## YCaNaF6 [P3]
derived from r2SCAN and from harmonic phonons (PBEsol) results
volumetric heat capacity at 298 K (PBEsol, harmonic approximation): 2.99 MJ/(m³·K)

## rutile germanium dioxide
derived from r2SCAN and from harmonic phonons (PBEsol) results
volumetric heat capacity at 298 K (PBEsol, harmonic approximation): 3.09 MJ/(m³·K)

## InNi2SbO6 [R3]
derived from r2SCAN+U and from harmonic phonons (PBEsol) results
volumetric heat capacity at 298 K (PBEsol, harmonic approximation): 2.93 MJ/(m³·K)